Simulation summary

Se substituting for F in LiF (space group Fm-3m) (1 in 16) was studied in GGA-PBEsol, where its mean distance from the doped site to its 6 nearest neighbours equals 2.467 Å and its change in volume per atom equals 13.71 %.